We ran r²SCAN50 on PbZn3TeSe2S [Pm] and found that its volume of the conventional unit cell (8 atoms) is 207.0 Å³.

When CsCl-type ScCu is calculated with optB88-vdW, the volume of the conventional unit cell (2 atoms) is 34.03 Å³ and the volume per atom is 17.02 Å³.

We ran r²SCAN+U on Mg7NiO8 [P4/mmm] and found that its cell volume (Z = 1) is 148.3 Å³ and its volume per atom is 9.270 Å³.

We ran SevenNet-l3i5 (machine-learned potential) on SiPd [P6_3/mmc] and found that its conventional cell volume (4 atoms) is 64.11 Å³.

We ran HSE06 on KTlI2 [R-3m] and found that its cell volume V (hexagonal axes) is 545.5 Å³ and its number of formula units Z is 3.

When ε-ZrH2 [I4/mmm] is calculated with r²SCAN, the volume of the unit cell (6 atoms) is 54.90 Å³.

We ran HSE06 on SnHg3Se4 [I-42m] and found that its unit cell volume (Z = 2) is 506.1 Å³ and its volume per atom is 31.63 Å³.

When Sr3CdCl8 [R-3m] is calculated with vdW-DF3-opt2, the cell volume V (hexagonal axes) is 1035 Å³ and the number of atoms in the cell is 36.

We ran r²SCAN+rVV10 on BaZrSe3 [Pnma] and found that its volume of the conventional unit cell is 562.4 Å³ and its number of formula units Z is 4.

When Ga4AlAsSb4 [R3m] is calculated with SevenNet-0 (machine-learned potential), the unit cell volume (hexagonal axes) is 865.4 Å³ and the number of formula units Z is 3.

We ran LDA on InAl3Sb4 [R3m] and found that its volume of the conventional unit cell (hexagonal axes) is 711.9 Å³, its number of formula units Z is 3 and its volume per atom is 29.66 Å³.

When Cu3Ni [Pm-3m] is calculated with r²SCAN, the conventional cell volume is 44.64 Å³, the number of atoms in the cell is 4 and the volume per atom is 11.16 Å³.

We ran r²SCAN on Pb3SnTe3S [Cm] and found that its unit cell volume is 1046 Å³ and its number of formula units Z is 4.

We ran r²SCAN on MgSnN2 [I4_1/amd] and found that its unit cell volume (16 atoms) is 178.4 Å³ and its volume per atom is 11.15 Å³.

We ran HSE06 on Ni8Ga [I4/mmm] (remark: doubtful: the cell isn't fully relaxed) and found that its unit cell volume (18 atoms) is 202.1 Å³ and its volume per atom is 11.23 Å³.

When V6RuIr [Amm2] is calculated with r²SCAN, the cell volume is 211.5 Å³ and the number of atoms in the cell is 16.

We ran LDA on GeBi2Sb2Te7 [P-3m1] and found that its cell volume (12 atoms) is 372.2 Å³.

We ran SevenNet-l3i5 (machine-learned potential) on antiperovskite Cu3PdN and found that its unit-cell volume is 58.33 Å³ and its number of atoms in the cell is 5.

When Y3PdIn2Al3 [P-62m] is calculated with r²SCAN, the cell volume (9 atoms) is 197.3 Å³ and the volume per atom is 21.92 Å³.

When Mg2PbSiAs4 [I-4] is calculated with r²SCAN, the volume of the conventional unit cell (Z = 2) is 419.2 Å³.

When Y3MnAu5 [R-3] is calculated with r²SCAN, the volume of the unit cell (hexagonal axes, Z = 6) is 1139 Å³ and the volume per atom is 21.10 Å³.

We ran r²SCAN on Rb2PdC2 [P-3m1] and found that its unit-cell volume is 132.3 Å³ and its number of formula units Z is 1.

When full-Heusler MgPd2Sb is calculated with r²SCAN, the unit-cell volume is 273.2 Å³ and the number of atoms in the cell is 16.

When HfMo5Ga2 [P-4m2] is calculated with r²SCAN, the unit cell volume (Z = 1) is 125.9 Å³.

We ran PBE on Lu4PN3 [Pm-3m] (remark: doubtful) and found that its unit cell volume (Z = 1) is 124.0 Å³.

When MgCdZn2Te4 [Amm2] is calculated with r²SCAN, the cell volume V (16 atoms) is 503.4 Å³.

We ran MACE-MPA-0 (machine-learned potential) on Ga2SbAs [Pmn2_1] and found that its volume of the unit cell (8 atoms) is 229.8 Å³ and its volume per atom is 28.72 Å³.

When AgIn3P2Te2 [P-4m2] is calculated with LDA, the unit cell volume (Z = 1) is 225.9 Å³ and the volume per atom is 28.24 Å³.

When NaCaMgInBr6 [R3] is calculated with HSE06, the conventional cell volume (hexagonal axes) is 938.8 Å³ and the number of formula units Z is 3.

When HgGeS [Pmmn] is calculated with PBEsol, the cell volume V (Z = 2) is 134.7 Å³.

When CuAu3Ag2In4Sn2 [Amm2] is calculated with PET-MAD-S 1.6 (machine-learned potential), the volume of the unit cell is 534.5 Å³ and the number of atoms in the cell is 24.

When CsAuS2 [P4/mbm] is calculated with PET-MAD-S 1.6+D3(BJ) (machine-learned potential), the cell volume (Z = 2) is 229.3 Å³ and the volume per atom is 28.66 Å³.